First-principles data

Ce3NiPt2In3 (space group P-62m) by r2SCAN → principal component of the electric field gradient at the nickel site 3.33 ×10²¹ V/m², nickel electric field gradient (EFG) asymmetry parameter 0.00, Ni quadrupolar coupling constant C_Q (absolute value) 13.1 MHz, highest ν_NQR(Ni) 6.53 MHz